## Pb4SnS3Se2 in Imm2, -3% biaxial strain in the (100) plane
DFT-r2SCAN results
longest Se–X distance (X = first-shell neighbor): 3.079 Å
perpendicular strain ε⊥ along the (100) normal: 2.340 %

## ReBr2Cl2 in C2/m
r²SCAN+rVV10 shifted to the HSE06 gap results
refractive index (589 nm, nearly ⊥ bc plane): 2.52
refractive index at 4° from [001] at a wavelength of 589 nm: 2.71
nb(589 nm): 3.01

## Hf4 Mg1 S8 in C2/m, monoclinic
DFT-r2SCAN results
ε1 at 633 nm: 5.3
imaginary part of the dielectric constant at a wavelength of 633 nm: 0.29

## 1L-WSi₂N₄/1L-WTeSe
HSE06 with r²SCAN's spin-orbit shift results
calculated Eg(WTeSe): 1.49 eV
calculated Eg(WSi₂N₄): 2.73 eV

## C2 In1 K1 O6 in R3̄, rhombohedral, (0001) biaxial strain, ε = -0.8%
DFT (LDA) results
E(ε) − E(0): 0.638 meV/atom
mean in-plane normal stress in the tension-positive convention: -0.901 GPa

## As4 Be2 Si1 Sn1 in I4̄, tetragonal
DD-r²SCANH with spin-orbit coupling results
smallest vertical gap relative to the band gap Eg, both from DD-r2SCANH: 0.44 eV

## Al8 Hf3 Sc1 in P3m1, trigonal, lead substitutional on aluminum (site 3 of 4), sublattice concentration 1/24
DFT-r2SCAN results
cell length a: 5.270 Å
unit-cell parameter c: 8.742 Å
mean dopant–neighbour distance over the 6 closest atoms: 2.771 Å
relative change in volume per atom: 1.604 %

## Ac1 O4 W1 in C2/c, monoclinic
r²SCAN+U results
cell volume per atom: 14.6 Å^3/atom